Computed values

With r2SCAN+rVV10 with HSE06 band edges, we obtain for a native S interstitial in ordered SrSe0.25S0.75 in C2/m, monoclinic a ZPL (h⁺ capture at q = -2) of 2.70 eV, a reorganization energy for hole capture by the q = -2 defect of 1.05 eV, an average phonon energy for hole capture in charge state -2 of 17 meV, a lower-bound estimate of the Huang–Rhys parameter S for hole trapping in charge state -2 of 61.1, a crossing-point barrier for nonradiative multiphonon hole capture by the center in charge state -2 of 0.64 eV and a PL band maximum ħω_max for radiative capture of a VBM hole in charge state -2 of 1.65 eV.

Calculations on Ba2La2MgTi3O12 in P-3, trigonal with DFT-r2SCAN yield a m_e* (DOS) of 4.3 m_0, a N_c at 300 K of 2.2e+20 per cm³, a spacing of the two lowest CBs of 0.00 eV, a m_h* of 4.6 m_0, a DOS effective mass m*_DOS (holes) of 4.8 m_0 and an effective density of states for holes at T = 300 K of 2.6e+20 per cm³.

With DFT-r2SCAN, we obtain for Mg5PdAu2Sn2 in P4/mbm, tetragonal a ρλ product along the least favorable axis of 19.1 ×10⁻¹⁶ Ω m².

With DFT-r2SCAN, we obtain for Yb3Ag2Al7 in R-3m a plasma energy of 3.60 eV, an rms Fermi velocity ⟨v_F²⟩^(1/2) of 3.99 ×10⁵ m/s, a product of resistivity and mean free path of 16.2 ×10⁻¹⁶ Ω m², a lowest free-carrier plasma energy of 2.61 eV, a largest principal plasma frequency of 4.00 eV and a resistivity–mean free path product along the best axis of 13.2 ×10⁻¹⁶ Ω m².

Calculations on a vacancy on the N sublattice in C17H17ClN2O3 in P-1, triclinic (2i site at (0.46, 0.76, 0.42), in equilibrium with the host's decomposition products) with r2SCAN+rVV10 with HSE06 band edges yield a ΔE_f(q = +1) with the Fermi energy at the VBM of 0.16 eV and a ΔE_f(q = -1) with the Fermi energy at the VBM of 4.48 eV.

With DFT-r2SCAN, we obtain for SrLa5Mg6 in Immm, orthorhombic a nearest-neighbour La–Mg distance of 3.41 Å and a nearest-neighbour Sr–Mg distance of 3.53 Å.

With r2SCAN+rVV10 with HSE06 band edges, we obtain for a Mo-on-Se antisite defect in 2H-molybdenum(IV) selenide (remark: The perfect crystal gains by a distortion that a defect or a carrier set off in another calculation, so it is probably unstable at 0 K, and these numbers are for the undistorted form) an E(1+/0) - E_VBM of 0.54 eV, an E_CBM - E(1+/0) of 0.94 eV, an E(0/1−) - E_VBM of 0.93 eV and an E_CBM - E(0/1−) of 0.55 eV.

Calculations on a vacancy on the O sublattice in zinc-blende ZnO with DFT-HSE06 (remark: further charges may be stable) yield an E(2+/0) - E_VBM of 1.50 eV and an E_CBM - E(2+/0) of 0.91 eV.

Calculations on Lu2Cu(SO4)2(TeO3)2 in P-1, triclinic with r2SCAN and HSE06 yield a static ε_r of 8.8.

With GFN1-xTB (tight binding), we obtain for Si3C in P-3m1, trigonal (+1% uniaxial deformation along [11-20]) a lowest zone-centre optic mode frequency (negative when imaginary) of 57.13 1/cm.

With r2SCAN+rVV10, we obtain for tetragonal InGaSb2(100) [zincblende (110)] deposited on cubic lanthanum oxide (110) a work per unit area to separate the interface into two free surfaces of 0.53 J/m^2, a shortest interatomic distance across the interface of 2.13 Å and a dipole-induced potential shift at the interface of 1.77 eV.

With r2SCAN+U, we obtain for Na3Mn4F12 in Im-3, cubic an interband contribution to ε_2 at 3 eV of 0.04 and an interband contribution to ε_2 at 5 eV of 0.05.

Calculations on Zn3CdSe4 in Cm with DFT-HSE06 yield a V/N of 24.6 Å³/atom.

With DFT-PBEsol, we obtain for CrPdNi4 in F-43m, cubic (cell parameters taken from WPdNi4) (remark: without LO-TO splitting) a highest-frequency Γ mode without LO–TO splitting of 432 1/cm.

With DFT-HSE06, we obtain for Ca5PaN5 in C2/m, monoclinic a calculated direct gap E_g^dir of 0.84 eV, a calculated E_g^SOC of 0.61 eV and a calculated lowest direct energy gap with spin–orbit effects of 0.61 eV.

Calculations on Ce2PH2Cl in P-3m1 with DFT-r2SCAN yield a phosphorus electric field gradient (V_zz) of -0.36 ×10²¹ V/m², a P quadrupolar asymmetry parameter η_Q of 0.34, a hydrogen electric field gradient (V_zz) of -0.38 ×10²¹ V/m², a H quadrupolar asymmetry parameter η_Q of 0.00, a H NQCC (absolute value) of 0.026 MHz and a frequency of the uppermost H NQR line of 0.020 MHz.